First-principles data

LiYbBi [Pnma], electrons as charge carriers
functional: r2SCAN+SOC
remark: The undoped crystal's own electrons and holes change the coefficient by 10 μV/K or more up to 10²⁰ per cm³ at 300 K, up to 10²¹ at 600 K and up to 10²¹ at 900 K, and the second set's often at heavier doping and lower temperature too. Those values hang on the overlap, and on giving electrons and holes the same relaxation time. r2SCAN can close a real gap
maximum PF/τ at room temperature: 17 ×10¹⁰ W/(m K² s)
maximum PF/τ at 600 K: 35 ×10¹⁰ W/(m K² s)
maximum PF/τ at 900 K: 45 ×10¹⁰ W/(m K² s)

ordered Mg0.5Zn0.5O [Pna21], p-type conduction
functional: r2SCAN+SOC
maximum PF/τ at room temperature: 18 ×10¹⁰ W/(m K² s)
maximum PF/τ at 600 K: 33 ×10¹⁰ W/(m K² s)
maximum PF/τ at 900 K: 37 ×10¹⁰ W/(m K² s)

InGa2AlO6 [C2/c], holes
functional: HSE06+SOC
maximum PF/τ at room temperature: 18 ×10¹⁰ W/(m K² s)
maximum PF/τ at 600 K: 28 ×10¹⁰ W/(m K² s)
maximum PF/τ at 900 K: 31 ×10¹⁰ W/(m K² s)

ScGaO3 [C2/c], p-type conduction
functional: HSE06+SOC
maximum PF/τ at room temperature: 11 ×10¹⁰ W/(m K² s)
maximum PF/τ at 600 K: 21 ×10¹⁰ W/(m K² s)
maximum PF/τ at 900 K: 23 ×10¹⁰ W/(m K² s)

Tl2HgSnTe4 [I-42m], p-type conduction
functional: HSE06+SOC
peak τ-scaled power factor σS²/τ at 600 K under the constraint abs(S) ≥ 100 μV K⁻¹: 7.7 ×10¹⁰ W/(m K² s)
peak τ-scaled power factor σS²/τ at 900 K under the constraint abs(S) ≥ 100 μV K⁻¹: 14 ×10¹⁰ W/(m K² s)

Ba2ZnTeO6 [Fm-3m], electrons as charge carriers
functional: r2SCAN+SOC
maximum PF/τ at room temperature: 2.0 ×10¹⁰ W/(m K² s)
maximum PF/τ at 600 K: 5.6 ×10¹⁰ W/(m K² s)
maximum PF/τ at 900 K: 10 ×10¹⁰ W/(m K² s)

ordered Mg0.5Cd0.5S [P-4m2], p-type conduction
functional: HSE06+SOC
maximum PF/τ at room temperature: 17 ×10¹⁰ W/(m K² s)
maximum PF/τ at 600 K: 53 ×10¹⁰ W/(m K² s)
maximum PF/τ at 900 K: 84 ×10¹⁰ W/(m K² s)

Cu2ZnSiTeS3 [Cm], electrons
functional: HSE06+SOC
maximum PF/τ at room temperature: 4.9 ×10¹⁰ W/(m K² s)
maximum PF/τ at 600 K: 21 ×10¹⁰ W/(m K² s)
maximum PF/τ at 900 K: 42 ×10¹⁰ W/(m K² s)